Computed values

Formula & Symmetry & System & Functional & Remark & Result \\
\hline
LiAg2SbS4 & I-4 & neutral Ag-on-Sb antisite, 32-atom cell, from the pure elements & AM05 & doubtful: it includes the strain energy of another functional's geometry & E_f 2.86 eV \\
monoclinic Bi1 In1 S3 & P2_1/m, No. 11 & substitutional Pb on the Bi site (PbBi), defect formation energy minimized over growth conditions & r2SCAN+rVV10 with HSE06 band edges & - & ΔE_f(q = -1) with the Fermi energy at the VBM 1.32 eV \\